Simulation summary

According to r2SCAN+U, ThPa3NbV4Si3O28 [P1] has a cell volume V (Z = 1) of 763.6 Å³ and a volume per atom of 19.09 Å³.

At the PET-OMAD-S (machine-learned potential) level, Zr3Pt3Ge2C [I-4m2] shows a cell volume V (18 atoms) of 328.5 Å³.

According to r2SCAN+rVV10, AgRuO3 [R-3c] has a cell volume V (hexagonal axes, 60 atoms) of 751.2 Å³.

According to vdW-DF, CuSnO2 [P4mm] (remark: doubtful: it relaxed to a cell whose proportions differ from the given one's by over 8%) has a cell volume V (4 atoms) of 69.45 Å³.

According to GGA-PBEsol, Hf2FeRh [P4/mmm] has a cell volume V of 63.78 Å³ and a number of atoms in the cell of 4.

At the r2SCAN+rVV10 level, Rb3Nd2HoTe6 [C2/m] shows a cell volume V of 912.2 Å³ and a number of atoms in the cell of 24.

At the r²SCAN level, ScZr3N [Pm-3m] shows a cell volume V (5 atoms) of 95.30 Å³.

At the HSE06+D3 level, Ba2YInTe5 [Cmc21] shows a cell volume V of 1230 Å³, a number of formula units Z of 4 and a volume per atom of 34.18 Å³.